Cu32Cd15CoO64 in P1 was studied in r²SCAN+U, where its unit cell volume (112 atoms) equals 1187 Å³.

Within DFT-PBEsol, V3Mn in P4/mmm is found to have a unit cell volume of 48.50 Å³, a number of formula units Z of 1 and a volume per atom of 12.12 Å³.

TiRuPtAl in P4mm was studied in PET-OMAD-S (machine-learned potential), where its unit cell volume equals 56.82 Å³, its number of formula units Z equals 1 and its volume per atom equals 14.21 Å³.

Within DFT-PBEsol, W3Cr in Fm-3m is found to have a unit cell volume (Z = 4) of 234.7 Å³ and a volume per atom of 14.67 Å³.

MoNi2 in I4/mmm was studied in DFT-PBE, where its unit cell volume equals 74.83 Å³ and its number of formula units Z equals 2.

Within SevenNet-l3i5 (machine-learned potential), NbCrP in Pnma is found to have a unit cell volume of 164.7 Å³ and a number of formula units Z of 4.

Within DFT-PBEsol, Cd5ZnP2BiAs in Amm2 is found to have a unit cell volume of 493.8 Å³, a number of formula units Z of 2 and a volume per atom of 24.69 Å³.

Within DFT (r2SCAN), Rb2P3N3 in Fmmm is found to have a unit cell volume of 813.7 Å³ and a number of formula units Z of 4.

Within DFT (r2SCAN), MgHgSe2 in P1 is found to have a unit cell volume of 222.6 Å³ and a number of atoms in the cell of 8.

SiTe in Cmc21 was studied in rev-vdW-DF2, where its unit cell volume equals 225.9 Å³ and its number of atoms in the cell equals 8.

TbPd2Cd4 in I4/mmm was studied in DFT (r2SCAN), where its unit cell volume equals 277.9 Å³ and its number of formula units Z equals 2.

Within EAM (force field), TaWMo3 in Cm is found to have a unit cell volume (10 atoms) of 160.9 Å³.